Calculated properties

crystal, symmetry, case, functional, remark, result, observed
CdSe(000-1) contacted by YPd3, -, -, r2SCAN, -, interfacial energy per unit area (γ_int) 0.40 J/m2, -
triclinic HgPb2CsBr8, P-1, -, r²SCAN+rVV10, -, occupation n_5p per Cs atom 6.0; occupied Cs 5p band center relative to the Fermi level -7.21 eV; occupation n_6s per Pb atom 2.0; occupied Pb 6s band center relative to the Fermi level -7.16 eV; occupation n_6p per Pb atom 1.4; occupation n_5d per Hg atom 10, -
FePb2C6N6, P-3, "sheet, 1 layer", r²SCAN+rVV10, -, calculated VBM–CBM gap 3.92 eV, -
monoclinic ZrPbTl2S4, C2/c, -, r²SCAN+rVV10, -, elastic constant C46 11.1 GPa, -
monoclinic La4SiSbS2, P2/m, -, r²SCAN+rVV10, -, plasma frequency 3.17 eV; Fermi-surface rms average of vF 6.21 ×10⁵ m/s; ρ0 × λ 30.5 ×10⁻¹⁶ Ω m²; lowest plasma frequency ωp 3.08 eV; ħω_p (max) 3.25 eV; resistivity scaling figure of merit ρλ for the best axis 29.0 ×10⁻¹⁶ Ω m², -
PbAs2O6, P-31m, on the lattice of PbV2O6, HSE06+BSE, -, real part of the complex refractive index at 589 nm with excitonic effects 2.168, "unstrained PbAs2O6 (P-31m): refractive index = 2.2 (mean index, visible light)"
LiTbSe2, R-3m, "Mg on Li's site, in the growth that favours it most", r²SCAN with HSE06 band edges, further charges may be stable, "E_f(q = +1, EF = E_VBM) -2.03 eV; E_f(q = 0, EF = E_VBM) 0.26 eV", -
orthorhombic GaInZnO4, Cmcm, "neutral oxygen vacancy (V_O), Wyckoff site 8f, x = 0, y = 0.24, z = 0.51, O-rich chemical potential", r2SCAN, -, formation enthalpy 4.17 eV, -
In3AlP4, R-3m, -, r2SCAN, -, electronic density of states near the Fermi level (within about 0.4 eV) 0.411 states/eV per atom, -
Na4NpO5, I4/m, -, r2SCAN, without LO-TO splitting, highest Γ-point phonon frequency 665 cm^-1, -
amorphous Zn0.74Ge0.26O1.26, -, -, r²SCAN+rVV10, a learned potential made the glass, dens. 5.17 g/cm³, -
SrPb2I6, C2/m, -, r²SCAN+rVV10 shifted to the HSE06 gap, -, refractive index in the long-wavelength limit 2.25; high-frequency relative permittivity 5.07; 589 nm refractive index 2.39; optical anisotropy Δn in the long-wavelength limit 0.047; birefringence Δn at 589 nm 0.061; Abbe number 12, -
cubic AlFeMnTi, F-43m, -, r2SCAN, -, logarithmic derivative of the magnetic moment with respect to volume 1.30; K 113 GPa, -
NiSi2P3, Imm2, -, r2SCAN, -, critical temperature for superconductivity with Coulomb parameter μ* = 0.10 0.00 K; critical temperature for superconductivity with Coulomb parameter μ* = 0.16 0.00 K, -
Ni2Pt9In, P4/mmm, -, r2SCAN, -, Ni 3d PDOS at EF (states/eV/Ni atom) 1.72; Pt 5d PDOS at EF (states/eV/Pt atom) 0.93; In 5s PDOS at EF (states/eV/In atom) 0.11; In 5p PDOS at EF (states/eV/In atom) 0.12, -
tetragonal AlPtIrMn, I-4m2, 193Ir Mössbauer spectroscopy, r2SCAN, -, Ir IS vs. Ir metal -0.20 mm/s, -